Simulation summary

Au2 Hf1 [I4/mmm] | GGA-PBEsol | entropy S at T = 298.15 K: 131.70 J/(mol K)
Ag2Te2Se3 [P-1] | r2SCAN+rVV10 | energy above hull (E$_{hull}$): 93 meV per atom | cohesive energy: 2.75 eV/atom | DOS at the Fermi level: 0.34 per eV per atom | bare Sommerfeld coefficient: 5.60 mJ/(mol K²) | ρ$_{calc}$: 6.63 g/cc | E$_{form}$ (SOC): 0.024 eV/atom
TiMn2In [P4/mmm] | PBEsol+DMFT | γ$_{el}$: 104.68 mJ/(mol K²)
C1 O1 V2 [P6$_{3}$/mmc] | PBEsol+DMFT | γ$_{el}$: 6.372 mJ/(mol K²)
Ba4 I6 O1 [P6$_{3}$mc] | r2SCAN+rVV10 | constant-volume heat capacity at 50 K: 173 J/(mol K) | constant-volume heat capacity at 100 K: 232 J/(mol K) | constant-volume heat capacity at 200 K: 261 J/(mol K) | constant-volume heat capacity at 298 K: 267 J/(mol K) | constant-volume heat capacity at 600 K: 273 J/(mol K) | constant-volume heat capacity at 1000 K: 274 J/(mol K)
Bi2 Se7 Sn4 [C2/m] | r2SCAN+rVV10 | energy above hull (E$_{hull}$): 58 meV per atom | cohesive energy: 3.32 eV/atom | DOS at the Fermi level: 0.06 per eV per atom | bare Sommerfeld coefficient: 1.8 mJ/(mol K²) | ρ$_{calc}$: 6.49 g/cc | E$_{form}$ (SOC): -0.370 eV/atom; vs experiment: Bi2 Se7 Sn4 (cubic, Fm-3m): density = 6.581 g/cm³ (calculated from X-ray cell)
Cu3 Pt1 Rh1 [C2/m] | r²SCAN | energy above hull (E$_{hull}$): 76 meV per atom | cohesive energy: 4.61 eV/atom | DOS at the Fermi level: 0.61 per eV per atom | bare Sommerfeld coefficient: 7.25 mJ/(mol K²) | ρ$_{calc}$: 12.6 g/cc | E$_{form}$ (SOC): -0.050 eV/atom
NbCrCo [Amm2] | r²SCAN | energy above hull (E$_{hull}$): 121 meV per atom | cohesive energy: 4.85 eV/atom | DOS at the Fermi level: 0.90 per eV per atom | bare Sommerfeld coefficient: 6.36 mJ/(mol K²) | ρ$_{calc}$: 8.45 g/cc